| crystal | symmetry | system | method | remark | result |
|---|---|---|---|---|---|
| bismuth magnesium vanadium oxide BiMg2VO6 | No. 62 | - | r2SCAN meta-GGA | - | conduction-band Fröhlich electron–phonon coupling constant 5.44; averaged LO-phonon energy E_LO 51 meV |
| Mg2Rh3 intermetallic | No. 12 | - | r2SCAN meta-GGA | - | plasma frequency ω_p 3.00 eV; √⟨v_F²⟩ 3.29 ×10⁵ m/s; λ × ρ_0 19.7 ×10⁻¹⁶ Ω m²; lowest plasma frequency ω_p 1.34 eV; largest principal plasma frequency 4.36 eV; ρλ along the most favorable axis 10.7 ×10⁻¹⁶ Ω m² |
| ZrN(100)/BiOBr monolayer contact | - | - | r2SCAN+rVV10 with HSE06 band edges | this method failed a lab check: a barrier's change between two contacts, against spectra | Schottky barrier height for holes 3.961 eV |
| Pr3NiGa10 | Pmmm | - | r2SCAN meta-GGA | - | Pr 5d orbital occupancy per atom 2.2; barycentre of the filled part of the Pr 5d band referenced to the Fermi energy -2.21 eV; Ni 3d orbital occupancy per atom 8.9; barycentre of the filled part of the Ni 3d band referenced to the Fermi energy -2.28 eV; Ga 4s orbital occupancy per atom 1.0; barycentre of the filled part of the Ga 4s band referenced to the Fermi energy -7.02 eV |
| LiNiGa intermetallic | No. 194 | - | r2SCAN meta-GGA | - | plasma frequency ω_p 6.60 eV; √⟨v_F²⟩ 6.28 ×10⁵ m/s; λ × ρ_0 7.72 ×10⁻¹⁶ Ω m²; lowest plasma frequency ω_p 6.51 eV; largest principal plasma frequency 6.79 eV; ρλ along the most favorable axis 6.45 ×10⁻¹⁶ Ω m² |
| ZrPd4Sn intermetallic | No. 65 | - | r2SCAN meta-GGA | - | imaginary part of the dielectric constant due to interband transitions at 3 eV 17; imaginary part of the dielectric constant due to interband transitions at 5 eV 8.4 |
| Zr6Re6AlSi5 | P-6 | - | r2SCAN meta-GGA | - | calculated density 10.44 g/cm3; decomposition energy (negative if stable) 25 meV/atom; cohesive energy 6.67 eV per atom; DOS at the Fermi level 0.37 per eV per atom |
| CeYBr3 | C2/m | - | r2SCAN+rVV10 | - | calculated E_g 0.4 eV |
| NaBr(100) (Fm-3m) on CdTe(100) (F-43m) | - | - | r2SCAN+rVV10 | - | work of interfacial separation 0.222 J/m2; minimum distance across the interface d_min 3.00 Å; interface dipole -0.514 eV |
| sodium iron oxide Na3Fe2O6 | No. 5 | - | r2SCAN+U | - | spacing between the uppermost valence band and the next one of like spin 0.67 eV |
| HfTlPS5 | No. 2 | - | r2SCAN+rVV10 | - | E_form -0.9 eV per atom |
| strontium telluride Sr4Te3 | No. 166 | (01-15) surface | r2SCAN+rVV10 | - | work function 2.6 eV |
| CeIr2Zn20 intermetallic | No. 227 | - | r2SCAN meta-GGA | - | distance between the nearest iridium and zinc atoms 2.51 Å; nearest-neighbour spacing d(Zn–Zn) 2.61 Å; distance between the nearest cerium and zinc atoms 3.06 Å |
| Dy2ZnS2O14Te2 | No. 2 | - | r2SCAN shifted to the HSE06 gap | - | index of refraction at 589 nm for light polarized 30° from the c-axis 1.78; RI at 589 nm (vibration direction 53° from b) 1.85; refractive index at 589 nm in a direction 20° from the a axis 1.87 |
| Mg5Au4Al | P4/mmm | - | r2SCAN meta-GGA | - | distance between the nearest magnesium and gold atoms 2.77 Å; distance between the nearest magnesium and aluminum atoms 2.91 Å |
| SrPd2Zn9 intermetallic | No. 141 | - | r2SCAN meta-GGA | - | DOS at the Fermi level 0.49 per eV per atom |
| Hf2Zr3 intermetallic | No. 15 | - | r2SCAN meta-GGA | - | partial DOS of Hf 5d states at E_F per eV and Hf atom 0.59; partial DOS of Zr 4d states at E_F per eV and Zr atom 0.65 |
| SrTiH4 | R-3m | at 6 GPa | HSE06 hybrid DFT | - | cell volume per atom 10 A^3/atom |
| LaMg4Pd2 intermetallic | No. 136 | - | r2SCAN meta-GGA | - | V_zz at the La nucleus -1.81 ×10²¹ V/m²; EFG asymmetry parameter η at the La site 0.41; size of the La NMR quadrupolar coupling C_Q 9.03 MHz; highest-frequency La NQR line 1.90 MHz; V_zz at the Mg nucleus 1.37 ×10²¹ V/m²; EFG asymmetry parameter η at the Mg site 0.37 |
| Mn6Fe7 intermetallic | No. 166 | (10-11) surface | r2SCAN meta-GGA | - | work function 4.0 eV |
| lead zinc selenide PbZnSe2 | No. 122 | - | DFT (PBEsol) | - | calculated density 6.990 g/cm3; average distance from each atom to its closest neighbor 2.574 Å; lattice constant a 7.025 Å; lattice parameter c 8.291 Å; mean Pb-site bond distance (CN = 4) 2.983 Å |
| Bi2Sr2O2Te3 | No. 12 | - | SevenNet-l3i5 (machine-learned potential) | without LO-TO splitting | ω_max(Γ) 514 cm^-1 |
| Ca4N2BrF | No. 6 | - | r2SCAN meta-GGA | - | E_form -1.9 eV per atom |
| AlCsP2Se2S5 | No. 5 | - | r2SCAN+rVV10 | - | V_zz at the Cs nucleus 7.76 ×10²¹ V/m²; EFG asymmetry parameter η at the Cs site 0.32; size of the Cs NMR quadrupolar coupling C_Q 0.643 MHz; highest-frequency Cs NQR line 0.136 MHz; V_zz at the Al nucleus -0.91 ×10²¹ V/m²; EFG asymmetry parameter η at the Al site 0.31 |